Calculated properties

SnSrBa [Pnma], T = 300 K
functional: DFT (r2SCAN)
frequency below which heat is carried (50%): 32 cm-1
frequency below which heat is carried (90%): 79 cm-1

HgMgS2 [Pna21]
functional: DFT (r2SCAN)
distance to the next valence band: 0.00 eV

Hg6S4SeTe [P3m1]
functional: PET-OMat-S (machine-learned potential)
bulk modulus: 43 GPa

La4O3Br4 [Pmm2]
functional: hybrid DFT (HSE06)
computed least direct gap: 1.64 eV
computed band gap with spin-orbit coupling: 1.22 eV